Computed values

NdPdAs in P6<sub>3</sub>/mmc; DFT (r2SCAN); phonon energy below which half of the resistivity at 77 K lies: 11 meV